Task: estimate the r²SCAN result for monoclinic AlAs2In2P (Cm).
Answer: unit cell volume (Z = 2) 306.4 Å³

Q: What does GGA-PBEsol give for LaTaO4 (P2/c)?
A: The unit cell volume is 162.8 Å³, the number of formula units Z is 2 and the volume per atom is 13.56 Å³.

Q: What does PBE+D3(BJ) give for cristobalite-like boron phosphate?
A: The unit cell volume is 121.6 Å³ and the number of formula units Z is 2.

Q: What does SevenNet-l3i5 (machine-learned potential) give for PtNi3Al4 (Pm)?
A: The unit cell volume is 103.3 Å³, the number of atoms in the cell is 8 and the volume per atom is 12.91 Å³.

Q: What does MACE-MPA-0 (machine-learned potential) give for tetragonal AgGeLiTe4Zn (I-4)?
A: The unit cell volume (16 atoms) is 495.9 Å³.

Q: What does r2SCAN+rVV10 give for monoclinic GeH2·NH3·H2O (P2_1)?
A: The unit cell volume (20 atoms) is 191.6 Å³.

Q: What does r²SCAN give for hexagonal Rh2Y (P6_3/mmc)?
A: The unit cell volume is 421.9 Å³, the number of formula units Z is 8 and the volume per atom is 17.58 Å³.

Task: estimate the MACE-MPA-0 (machine-learned potential) result for orthorhombic HgMn2SSe2 (Imm2).
Answer: unit cell volume 316.1 Å³ and number of formula units Z 2

Q: What does rev-vdW-DF2 give for InSiTe3 (C2/m)?
A: The unit cell volume (20 atoms) is 633.8 Å³.

Task: estimate the HSE result for monoclinic As3Be2SbSi2 (C2).
Answer: unit cell volume 321.5 Å³, number of formula units Z 2 and volume per atom 20.10 Å³

Q: What does r2SCANh give for monoclinic As16BiMg7Zn16 (C2/m)?
A: The unit cell volume (80 atoms) is 1554 Å³.

Task: estimate the r²SCAN result for orthorhombic HfSc3Si8 (Pmm2).
Answer: unit cell volume 199.8 Å³ and number of formula units Z 1

Task: estimate the r²SCAN result for orthorhombic OReSc3 (Cmcm).
Answer: unit cell volume (Z = 4) 323.8 Å³

Task: estimate the r2SCAN+U result for Mn2(SO4)3 (C2).
Answer: unit cell volume 411.4 Å³ and number of atoms in the cell 34

Q: What does GGA-PBEsol give for YHg (Pm-3m)?
A: The unit cell volume (Z = 1) is 49.28 Å³.

Task: estimate the OFR2 result for trigonal CsF6KPb (P3m1).
Answer: unit cell volume 158.7 Å³, number of atoms in the cell 9 and volume per atom 17.63 Å³